Computed values

compound	symmetry	method	remark	lowest ω_opt(Γ) (< 0 if imaginary) [cm-1]
AsVO4	I41/amd	DFT (PBEsol)	-	-233.5
CuBi2MnO6	C2/m	DFT (PBEsol)	not the ground state	-40.62